Crystal, Space group, System, Theory, Remark, Heat of formation [eV atom⁻¹], measured
TbIrIn5, "P4/mmm, tetragonal", -, DFT (r2SCAN), -, -0.50, -
BaRh4As12, Im-3, -, DFT (r2SCAN), -, -0.57, -
KSrCO3F, "P-6m2, hexagonal", -, DFT (LDA), -, -2.76, -
monoclinic MnSb2S4, -, -, r2SCAN+rVV10, -, -0.54, -
Sc6ZnAl5, Cmmm, -, PET-OMat-S (machine-learned potential), -, -0.45, -
Ce2WC2, "P42/mnm, tetragonal", -, DFT (r2SCAN), -, -0.35, -
MnRu3, "Pm-3m, cubic", -, DFT (r2SCAN), -, 0.04, -
Mg2TaAlB8, "P6/mmm, hexagonal", -, DFT (r2SCAN), -, -0.36, -
TaNbC, "Cm, monoclinic", -, DFT (PBEsol), -, -0.59, -
Ag2ZnAsS4, "I-42m, tetragonal", -, r2SCAN+SOC, doubtful: it includes the strain energy of another functional's geometry, -0.26, -
VRu2Zn, P4/mmm, -, DFT (r2SCAN), -, -0.30, -
Cs3TaO4, "Imm2, orthorhombic", -, DFT (PBEsol), -, -2.26, -
Ag3CuAl2, Amm2, -, DFT (PBEsol), -, -0.11, -
Li13Zn11N12, "P3m1, trigonal", -, DFT (r2SCAN), -, -0.39, -
CsVO3 (caesium metavanadate), "Pbcm, orthorhombic", -, vdW-DF2, -, -2.69, -
ZnAl2B6, P6/mmm, -, PET-OMAD-S (machine-learned potential), -, 0.08, -
C14H10N2O2, "P-1, triclinic", -, r2SCAN+rVV10, -, -0.09, -
NaAlSe2, C2/c, -, DFT (r2SCAN), -, -1.23, -
K3Ac3SnS8, "R-3m, rhombohedral", -, r2SCAN+rVV10, -, -1.80, -
HfZr2N3, "P-6m2, hexagonal", -, hybrid DFT (HSE06), -, -1.80, -
Y4Si2N, "I4/mmm, tetragonal", -, hybrid DFT (HSE06), doubtful: it includes the strain energy of another functional's geometry, -1.02, -
AuInSe2, "C2, monoclinic", -, r2SCAN+rVV10, -, -0.38, -
Ti4ZnIn3, "P4/mmm, tetragonal", no spin, DFT (r2SCAN), -, -0.24, -
CrNi4, "I4/m, tetragonal", -, DFT (PBEsol), -, -0.03, -
γ-copper iodide, "F-43m, cubic", -, "PET-MAD (a learned potential that was trained on r2SCAN), at its own relaxed structure and not DFT's", -, -0.19, "formation enthalpy = -67.8 kJ/mol, or -0.351 eV/atom (298.15 K)"
ZrTaCo, Fddd, -, DFT (r2SCAN), -, -0.13, -
Nb5VIrAu, "Pmm2, orthorhombic", -, PET-OMat-S (machine-learned potential), -, -0.23, -
URuB4, Cmmm, -, DFT (r2SCAN), "doubtful: the cells may be in different spin or electronic states, so their differences needn't come from the stated change", -0.54, -
SrRhAl3, P4/nmm, -, DFT (r2SCAN), -, -0.59, -
SrBi3Ru4O14, "C2, monoclinic", -, DFT (r2SCAN), -, -1.43, -
SrScIn, P4/nmm, -, DFT (r2SCAN), -, -0.43, -
MnCr, "P4/nmm, tetragonal", -, RPA@PBEsol, doubtful: it includes the strain energy of another functional's geometry, 0.09, -